First-principles data

At the PBEsol+DMFT level, HfMnPd6 (No. 123) shows a largest long-lived d-shell local moment in the paramagnetic state of 4.142 Bohr magnetons and a largest instantaneous d-shell moment m_inst of 4.215 Bohr magnetons.
According to PBEsol+DMFT, Mn3AlB4 (No. 47) (+2% biaxial strain in the (001) plane) has a largest long-lived d-shell local moment in the paramagnetic state of 1.373 Bohr magnetons and a largest instantaneous d-shell moment m_inst of 2.235 Bohr magnetons.